Computed values

monoclinic Ga₂O₃ (100)/tetragonal MnO₂ (110) heterostructure / r2SCAN+rVV10 with HSE06 band edges / band offset VBM(Ga₂O₃) − VBM(MnO₂): 0.38 eV / band offset CBM(Ga₂O₃) − CBM(MnO₂): 2.78 eV
chalcopyrite-type ZnSnSb₂ (110)/half-Heusler YPtSb (110) heterostructure / r2SCAN+rVV10 with HSE06 band edges / band offset VBM(ZnSnSb₂) − VBM(YPtSb): -0.42 eV / band offset CBM(ZnSnSb₂) − CBM(YPtSb): -0.70 eV
P-4m2 AlInP2(100) [zincblende (110)] on P-4m2 InGaAs2(112) [zincblende (110)], fit 3 / r2SCAN+rVV10 with HSE06 band edges (remark: not checked against measurements) / band offset VBM(AlInP₂) − VBM(InGaAs₂): -0.85 eV / band offset CBM(AlInP₂) − CBM(InGaAs₂): 0.78 eV
cubic PbSe (110)/cubic GaP (110) heterostructure / r2SCAN+rVV10 with HSE06 band edges / band offset VBM(PbSe) − VBM(GaP): 0.27 eV